With r2SCAN, we obtain for Ac<sub>2</sub>O<sub>2</sub>BrCl (#99) a unit cell volume (6 atoms) of 135.6 Å³ and a volume per atom of 22.60 Å³.
With r2SCAN, we obtain for BaCa<sub>2</sub>CuSnSiO<sub>8</sub> (#143) a unit cell volume of 189.3 Å³ and a number of formula units Z of 1.
With LDA, we obtain for In<sub>2</sub>Al<sub>2</sub>PBi<sub>3</sub> (#115) a unit cell volume (8 atoms) of 245.0 Å³ and a volume per atom of 30.63 Å³.
With rev-vdW-DF2, we obtain for MoSn<sub>2</sub>S<sub>6</sub> (#12) a unit cell volume (Z = 2) of 387.3 Å³.
Calculations on HfLi<sub>3</sub>AuHg (#156) with HSE06 yield a unit cell volume of 111.3 Å³, a number of atoms in the cell of 6 and a volume per atom of 18.56 Å³.
Calculations on Tc<sub>4</sub>FeGe<sub>3</sub> (#162) with r2SCAN yield a unit cell volume (Z = 2) of 222.4 Å³ and a volume per atom of 13.90 Å³.
Calculations on Ga<sub>2</sub>B<sub>3</sub>NP<sub>4</sub> (#160) with r2SCAN yield a unit cell volume (hexagonal axes) of 413.5 Å³ and a number of atoms in the cell of 30.
Calculations on ScNbO4 (P-4m2) with SevenNet-0 (machine-learned potential) yield a unit cell volume (6 atoms) of 64.42 Å³.
With r2SCAN, we obtain for YAlSe (#129) a unit cell volume (Z = 2) of 142.3 Å³ and a volume per atom of 23.72 Å³.
With PBE, we obtain for PrFe<sub>4</sub>Ga<sub>8</sub> (#139) a unit cell volume of 396.0 Å³, a number of formula units Z of 2 and a volume per atom of 15.23 Å³.
With PBEsol, we obtain for Hf<sub>3</sub>ZrO<sub>8</sub> (#115) a unit cell volume of 131.3 Å³ and a number of atoms in the cell of 12.
With HSE06, we obtain for CaPtNiGa<sub>2</sub> (#119) a unit cell volume (Z = 2) of 176.1 Å³ and a volume per atom of 17.61 Å³.
With PBEsol, we obtain for Ge<sub>3</sub>Si (#44) a unit cell volume of 354.4 Å³, a number of formula units Z of 4 and a volume per atom of 22.15 Å³.
With PBEsol, we obtain for La<sub>2</sub>Pd<sub>2</sub>Au<sub>3</sub> (#12) a unit cell volume of 292.2 Å³ and a number of formula units Z of 2.
Calculations on Hf<sub>2</sub>V<sub>3</sub>Re (#194) with r2SCAN yield a unit cell volume of 195.8 Å³ and a number of formula units Z of 2.
With PBEsol, we obtain for A15 Nb<sub>3</sub>Ge a unit cell volume (8 atoms) of 132.9 Å³.